First-principles data

## Sr2FeRhO6 [Fm-3m]
r²SCAN+U results
average QTAIM charge of Sr: 1.64 e
average QTAIM charge of Fe: 1.93 e
average QTAIM charge of Rh: 1.82 e
average QTAIM charge of O: -1.17 e